We ran r2SCAN with HSE06 band edges on Hf_Na in monoclinic Na₅Hf₂F₁₃ (C2/m) (2a site at (0, 0, 0)) and found that its ZPL position for hole capture by a center of charge +2 is 5.79 eV, its relaxation energy E_rel (hole capture, initial charge +2) is 1.67 eV, its mean phonon energy Eph for capture of a hole by the +2 charge state is 57 meV, its lower bound on the Huang–Rhys factor S for hole capture in charge state +2 is 29.5, its classical hole capture barrier from the configuration coordinate diagram (initial charge +2) is 2.54 eV and its peak emission energy Eem for hole capture at charge +2 (if radiative) is 4.12 eV. When F_S in olivine-type Mg₂SnS₄ (Wyckoff 8d, x = 0.17, y = 0.5, z = 0.24) is calculated with r2SCAN with HSE06 band edges (remark: further charges may be stable), the ZPL position for hole capture by a center of charge -1 is 1.85 eV, the relaxation energy E_rel (hole capture, initial charge -1) is 0.71 eV, the mean phonon energy Eph for capture of a hole by the -1 charge state is 29 meV, the lower bound on the Huang–Rhys factor S for hole capture in charge state -1 is 24.8, the classical hole capture barrier from the configuration coordinate diagram (initial charge -1) is 0.45 eV and the peak emission energy Eem for hole capture at charge -1 (if radiative) is 1.14 eV. We ran r2SCAN with HSE06 band edges on Va_O in monoclinic RbZn₄(BO₃)₃ (P2/c) (4g site at (0.04, 0.25, 0.89)) (remark: further charges may be stable) and found that its ZPL position for hole capture by a center of charge +1 is 2.45 eV and its relaxation energy E_rel (hole capture, initial charge +1) is 2.18 eV. We ran r2SCAN with HSE06 band edges on Va_H in monoclinic calcium dodecahydro-closo-dodecaborate (CaB₁₂H₁₂) (C2/c) (Wyckoff site 8f, x = 0.23, y = 0.46, z = 0.4) (remark: further charges may be stable) and found that its zero-phonon line for electron capture in charge state +1 is 3.77 eV, its lattice reorganization energy λ (e⁻ capture, initial q = +1) is 0.91 eV, its mean energy of the phonons coupled to electron capture by a center of charge +1 is 87 meV, its classical nonradiative multiphonon (NMP) barrier for electron capture in charge state +1 is 2.25 eV, its free-to-bound emission peak (radiative electron capture, initial q = +1) is 2.86 eV and its full width at half maximum of the emission band at 300 K for electron capture at charge +1 is 0.69 eV. When F_S in tetragonal aluminum thiophosphate (AlPS₄) (P4̄2c) is calculated with r2SCAN+rVV10 with HSE06 band edges, the ZPL position for hole capture by a center of charge -1 is 1.95 eV, the relaxation energy E_rel (hole capture, initial charge -1) is 0.91 eV, the mean phonon energy Eph for capture of a hole by the -1 charge state is 32 meV, the lower bound on the Huang–Rhys factor S for hole capture in charge state -1 is 28.8, the classical hole capture barrier from the configuration coordinate diagram (initial charge -1) is 0.30 eV and the peak emission energy Eem for hole capture at charge -1 (if radiative) is 1.04 eV. We ran r2SCAN+rVV10 with HSE06 band edges on As vacancy in Rb2Mg5As4 (Cmcm) (site 8f at 0 0.27 0.1) and found that its zero-phonon line for electron capture in charge state +2 is 1.69 eV, its lattice reorganization energy λ (e⁻ capture, initial q = +2) is 0.36 eV, its mean energy of the phonons coupled to electron capture by a center of charge +2 is 26 meV, its HR factor S, lower limit (e⁻ capture, charge state +2) is 14.1, its classical nonradiative multiphonon (NMP) barrier for electron capture in charge state +2 is 1.22 eV and its free-to-bound emission peak (radiative electron capture, initial q = +2) is 1.33 eV. We ran r2SCAN with HSE06 band edges on N_S in orthorhombic iron disulfide and found that its zero-phonon line for electron capture in charge state 0 is 1.19 eV, its lattice reorganization energy λ (e⁻ capture, initial q = 0) is 0.25 eV, its mean energy of the phonons coupled to electron capture by a center of charge 0 is 38 meV, its HR factor S, lower limit (e⁻ capture, charge state 0) is 6.5, its classical nonradiative multiphonon (NMP) barrier for electron capture in charge state 0 is 0.90 eV and its free-to-bound emission peak (radiative electron capture, initial q = 0) is 0.94 eV. We ran r2SCAN with HSE06 band edges on K_Ba in trigonal barium magnesium tantalate (Ba₃MgTa₂O₉) (P3̄m1) (2d site at (1/3, 2/3, 0.34)) (remark: further charges may be stable) and found that its zero-phonon line for electron capture in charge state 0 is 4.16 eV, its lattice reorganization energy λ (e⁻ capture, initial q = 0) is 1.22 eV, its mean energy of the phonons coupled to electron capture by a center of charge 0 is 52 meV, its HR factor S, lower limit (e⁻ capture, charge state 0) is 23.3, its classical nonradiative multiphonon (NMP) barrier for electron capture in charge state 0 is 1.78 eV and its free-to-bound emission peak (radiative electron capture, initial q = 0) is 2.94 eV.